DFT results

InAg₂Pr [Fm3̄m]; r²SCAN; R at λ = 450 nm: 47 %; R at λ = 550 nm: 57 %; R at λ = 633 nm: 56 %; R at λ = 650 nm: 55 %
SbAlPAs [Cc]; MACE-MPA-0 (machine-learned potential); lowest zone-centre optic mode frequency (negative when imaginary): 45.73 cm-1
monolayer SnSe on Al(110); r2SCAN+rVV10 (remark: the sheet didn't stay whole); unrelaxed work of separation W$_{sep}$: 1.106 J m-2; interfacial spacing: 2.473 Å; work function Φ of the contact: 4.079 eV; shift of the vacuum level caused by the 2D overlayer: -0.165 eV
GeSi$_3$Sn$_2$ [P3m1]; GGA-PBEsol; lowest zone-centre optic mode frequency (negative when imaginary): 49.07 cm-1
AsHfLaO$_6$ [P2/c]; r2SCAN+rVV10; net magnetic moment μ: 0.00 Bohr magnetons per atom
EuGe$_4$LaPt$_2$ [Amm2]; r²SCAN; magnitude of the Eu quadrupole coupling constant: 93.2 MHz; highest Eu NQR frequency: 27.3 MHz
TiSi$_2$ (010) [Fddd]/tetragonal CuAl$_2$ (110) junction; r2SCAN+rVV10; work of separation (WoS): 2.69 J m-2; shortest distance across the interface: 2.20 Å; contact potential difference: 0.14 eV
HgSe$_4$TeZn$_4$ [Imm2]; DFT-LDA (remark: without LO-TO splitting); maximum zone-center phonon frequency (no LO-TO splitting): 231 cm-1
ordered BaI$_{0.5}$Cl$_{1.5}$ [P$\bar{4}$m2]; HSE; calculated E$_g$: 5.50 eV
Al$_8$Cr$_4$Ho [I4/mmm]; r²SCAN; holmium 5d density of states at the Fermi energy per eV per holmium atom: 0.42; chromium 3d density of states at the Fermi energy per eV per chromium atom: 0.41; aluminum 3p density of states at the Fermi energy per eV per aluminum atom: 0.14
Se$_2$SnZn, nanosheet, biaxial strain ε$_∥$ = +1.2%; r²SCAN (remark: doubtful); VBM depth below vacuum: 5.64 eV
MnZr$_3$ [P4/mmm]; r²SCAN; formation energy per atom: 0.01 eV atom⁻¹
MnNiSb$_2$ [P$\bar{3}$m1]; GGA-PBEsol (remark: not the ground state); longitudinal sound velocity v$_l$ (polycrystalline): 4.383 km/s; S-wave velocity of the polycrystalline material: 2.363 km/s; Debye temperature Θ$_D$ from the average sound velocity: 301.2 K
CHf$_3$Pd [Cmcm]; r²SCAN; L* value: 78; a* value: 0.00; CIE b*: 10; metric chroma C*$_{ab}$: 10
Al$_4$Gd$_4$O$_{11}$ [Pm], (0 0 1) facet, 2 O termination above Gd and Al$_2$O, from the bulk band edges; r²SCAN; VBM depth below vacuum: 3.88 eV
AlAuTe$_2$ [R$\bar{3}$m]; PET-OMat-S+D3(BJ) (machine-learned potential); cell volume per atom: 28.9 Å^3/atom
Bi$_2$Rh$_3$S$_2$ [C2/m], (Bi_Rh + Rh_Bi) defect complex, charge: 0; r²SCAN (remark: ends as another defect, in which an exchanged atom lies far from the site that it was given); energy required to interchange two atoms on nearby lattice sites: 2.91 eV
K3PaSn2S6 [C2/m], Pa vacancy, in the growth that favours it most; r2SCAN+rVV10 with HSE06 band edges; formation energy (charge +3, Fermi level at VBM): 2.59 eV; formation energy (charge +1, Fermi level at VBM): 3.12 eV; formation energy (charge -1, Fermi level at VBM): 4.08 eV; formation energy (charge -5, Fermi level at VBM): 7.03 eV
Ca$_2$Cl$_9$Cs$_3$Pu [P$\bar{3}$m1]; r2SCAN+U; electric field gradient V$_{zz}$ at Ca: 0.039 ×10²¹ V/m²; EFG asymmetry parameter η at the Ca site: 0.00; magnitude of the Ca quadrupole coupling constant: 0.038 MHz; highest Ca NQR frequency: 0.008 MHz
tetragonal BaHBr (101)/cubic ZnSe (110) junction; r2SCAN+rVV10; work of separation (WoS): 0.448 J m-2; shortest distance across the interface: 1.69 Å; interface dipole Δ: -0.971 eV
X2-yttrium orthosilicate [C2/c], nitrogen-on-oxygen substitution, 8f site at (0.09, 0.5, 0.14); r2SCAN with HSE06 band edges; ZPL energy for electron capture by the 0 charge state: 3.89 eV; Franck–Condon shift for electron capture at charge 0: 1.30 eV; ⟨ħω⟩ (e⁻ capture, initial q = 0): 67 meV; lower-bound estimate of the Huang–Rhys parameter S for electron trapping in charge state 0: 19.3; vertical emission energy for radiative electron capture by the 0 state: 2.59 eV
Ca2Rh3PtGe4 [P-4m2]; r²SCAN; single-crystal elastic constant C11: 158 GPa; single-crystal elastic constant C12: 104 GPa; single-crystal elastic constant C13: 113 GPa; single-crystal elastic constant C33: 177 GPa; single-crystal elastic constant C44: 41.7 GPa; single-crystal elastic constant C66: 42.8 GPa
SSe$_9$Sn$_3$Ti$_2$ [P1], phosphorus-on-selenium substitution (site 6 of 9), 1-in-18 replacement; DFT-LDA; density of states N(E) averaged over approximately E$_F$ ± 0.4 eV: 0.468 states/eV per atom
CoFe7Si4O16 [Pc], (010) surface, on: cation; r2SCAN+U; adsorption energy E$_{ads}$ of H$_2$O on a surface metal or metalloid cation: -1.11 eV; adsorption energy E$_{ads}$ of NH$_3$ on a surface metal or metalloid cation: -1.42 eV; cation-site adsorption energy of H$_2$O relative to that of NH$_3$: 0.32 eV